Compound, Space group, Functional, Energy above hull [meV/atom], Density [g/cm³], Formation energy with spin-orbit coupling [eV/atom]
HgTiI3, "P-6c2, #188", r2SCAN+U+rVV10, 122, 4.98, -0.599